First-principles data

formula; symmetry; case; functional; result; observed
ZrHf4C4; C2/m, No. 12; -; r2SCAN, harmonic; "upper bound over lower bound of the lowest forbidden phonon frequency range (DFT-r2SCAN, 1 if there is none) 1.82; r2SCAN-calculated energy of zero-point motion 63.2 meV/atom; vibrational contribution to the entropy at 298 K using the r²SCAN functional 190.8 J/(mol K)"; -
Cu2Ni9Y; P4/mbm, No. 127; -; r2SCAN; "ΔE_hull 25 meV/atom; energy of cohesion 4.60 eV per atom; Fermi-level density of states 0.56 per eV per atom; band-structure Sommerfeld coefficient γ_band 15.8 mJ/(mol K²); crystal density 8.45 g/cm3"; -
Al3ZnAu4Ca2; P-4m2, No. 115; -; r2SCAN; "ΔE_hull 11 meV/atom; energy of cohesion 3.66 eV per atom; Fermi-level density of states 0.46 per eV per atom; band-structure Sommerfeld coefficient γ_band 10.8 mJ/(mol K²); crystal density 8.35 g/cm3; ΔHf (incl. SOC) -0.672 eV per atom"; -
GaV9GeSi; Pmm2, No. 25; -; r2SCAN; "ΔE_hull 19 meV/atom; energy of cohesion 4.82 eV per atom; Fermi-level density of states 1.13 per eV per atom; band-structure Sommerfeld coefficient γ_band 31.9 mJ/(mol K²); crystal density 6.61 g/cm3"; -
Ba2GeBi5; I4mm, No. 107; -; r2SCAN+rVV10; "ΔE_hull 136 meV/atom; energy of cohesion 3.13 eV per atom; Fermi-level density of states 0.65 per eV per atom; band-structure Sommerfeld coefficient γ_band 12.16 mJ/(mol K²); crystal density 8.23 g/cm3; ΔHf (incl. SOC) -0.501 eV per atom"; -
Ta4N5; I4/m, No. 87; temperature: 300; self-consistent phonons (a learned potential corrected by r2SCAN, on DFT's structure as the potential relaxed it when warm); "SCPH vibrational entropy S_vib at 300 K (r2SCAN-corrected potential) 181.8 J/(mol K); temperature above which the structure is dynamically stable by SCPH with a machine-learning potential corrected to r2SCAN 0.0 K; σ^A (300 K, SCPH, r2SCAN-corrected MLIP, no zero-point motion) 0.16"; -
CoMnB2; Pmc21, No. 26; -; r2SCAN; "ΔE_hull 63 meV/atom; energy of cohesion 5.40 eV per atom; Fermi-level density of states 0.39 per eV per atom; band-structure Sommerfeld coefficient γ_band 3.72 mJ/(mol K²); crystal density 7.01 g/cm3"; -
KPrS2O8; P-1, No. 2; -; r2SCAN; "molar heat capacity at constant volume at 50 K 43 J/(mol K); molar heat capacity at constant volume at 100 K 101 J/(mol K); molar heat capacity at constant volume at 200 K 161 J/(mol K); molar heat capacity at constant volume at 298 K 199 J/(mol K); molar heat capacity at constant volume at 600 K 258 J/(mol K); molar heat capacity at constant volume at 1000 K 282 J/(mol K)"; -
rhombohedral Sb; R-3m, No. 166; -; r2SCAN+rVV10, quasi-harmonic to first order, at constant pressure, with the electrons' part, if any; r2SCAN-calculated heat capacity Cp at 300 K 24.7 J/(mol K); heat capacity 25.5 J/(mol K) (standard conditions)
Ra4NaB3N6; Im-3m, No. 229; -; r2SCAN, harmonic, at constant volume; isochoric heat capacity at 298 K from r2SCAN harmonic lattice dynamics 267 J/(mol K); -
Ir4Ni5W; P-1, No. 2; -; r2SCAN; "ΔE_hull 101 meV/atom; energy of cohesion 6.02 eV per atom; Fermi-level density of states 0.96 per eV per atom; band-structure Sommerfeld coefficient γ_band 22.7 mJ/(mol K²); crystal density 16.39 g/cm3; ΔHf (incl. SOC) -0.057 eV per atom"; -
YSi2N3; Pnna; -; PET-MAD, harmonic, on a structure that the potential relaxed and DFT didn't; "MLIP ratio of the top to the bottom of the first phonon gap (1 if gapless) 1.09; ZPE (MLIP) 86.1 meV/atom; harmonic lattice entropy at 298 K from ML force field phonons 94.2 J/(mol K)"; -